First-principles data

Q: What does r²SCAN+U+V give for Mn2SnSeS3 [Amm2] (element: Mn)?
A: The mean r2SCAN linear-response U is 5.17 eV and the mean linear-response V (metal–ligand, r2SCAN) is 0.30 eV.